Computed values

PET-OMat-S (machine-learned potential) gives Mg2InN [R-3m, #166] a unit cell volume (hexagonal axes, 12 atoms) of 207.6 Å³.

PBEsol gives Cs4F2ICl [P4/m, #83] a volume of the unit cell (8 atoms) of 279.5 Å³.